DFT results

Compound	Symmetry	Case	Method	Remark	Result
monoclinic PdSO4	#15	nitrogen substitutional on oxygen, 8f site, fractional coordinates 0.17, 0.06, 0.79	r2SCAN with HSE06 band edges	-	zero phonon line (hole capture at charge -1) 2.15 eV; relaxation energy (hole capture at charge -1) 0.46 eV; mean phonon energy (hole capture at charge -1) 88 meV; lower bound on the Huang Rhys factor (hole capture at charge -1) 5.2; classical barrier to nonradiative capture (hole capture at charge -1) 1.55 eV; emission peak if radiative (hole capture at charge -1) 1.69 eV
monoclinic V2O5	#12	silicon substitutional on vanadium	r2SCAN+rVV10 with HSE06 band edges	-	zero phonon line (hole capture at charge -1) 1.80 eV
triclinic Bi25GaO39	#1	bismuth on the gallium site	r2SCAN with HSE06 band edges	further charges may be stable	zero phonon line (electron capture at charge +1) 2.12 eV; relaxation energy (electron capture at charge +1) 0.88 eV; mean phonon energy (electron capture at charge +1) 56 meV; emission peak if radiative (electron capture at charge +1) 1.24 eV; emission width at 300 K (electron capture at charge +1) 0.59 eV
trigonal Pb2(BO3)Br	#150	bismuth substitutional on lead	r2SCAN with HSE06 band edges	further charges may be stable	zero phonon line (hole capture at charge -1) 3.15 eV; relaxation energy (hole capture at charge -1) 0.99 eV; mean phonon energy (hole capture at charge -1) 32 meV; classical barrier to nonradiative capture (hole capture at charge -1) 1.18 eV; emission peak if radiative (hole capture at charge -1) 2.16 eV; emission width at 300 K (hole capture at charge -1) 0.57 eV
NaPbB5O9	P21/c	O vacancy, site 4e at 0.43 0.63 0.73	r2SCAN with HSE06 band edges	further charges may be stable	zero phonon line (electron capture at charge +1) 3.10 eV; relaxation energy (electron capture at charge +1) 2.88 eV; mean phonon energy (electron capture at charge +1) 23 meV; lower bound on the Huang Rhys factor (electron capture at charge +1) 123.2; classical barrier to nonradiative capture (electron capture at charge +1) 0.00 eV
polar orthorhombic ZrO2	-	chlorine interstitial	r2SCAN with HSE06 band edges	further charges may be stable	zero phonon line (electron capture at charge 0) 4.08 eV; relaxation energy (electron capture at charge 0) 1.47 eV; mean phonon energy (electron capture at charge 0) 64 meV; lower bound on the Huang Rhys factor (electron capture at charge 0) 22.9
orthorhombic MoO3	#33	nitrogen substitutional on oxygen, on the 4a site, fractional coordinates 0.2, 0.29, 0.46	r2SCAN with HSE06 band edges	-	zero phonon line (electron capture at charge 0) 1.62 eV; relaxation energy (electron capture at charge 0) 1.04 eV; mean phonon energy (electron capture at charge 0) 71 meV; lower bound on the Huang Rhys factor (electron capture at charge 0) 14.7; classical barrier to nonradiative capture (electron capture at charge 0) 0.08 eV
orthorhombic BeSnAsP	#24	arsenic vacancy	r2SCAN with HSE06 band edges	-	zero phonon line (hole capture at charge -1) 0.87 eV; relaxation energy (hole capture at charge -1) 0.18 eV; mean phonon energy (hole capture at charge -1) 27 meV; lower bound on the Huang Rhys factor (hole capture at charge -1) 6.6; classical barrier to nonradiative capture (hole capture at charge -1) 0.67 eV; emission peak if radiative (hole capture at charge -1) 0.69 eV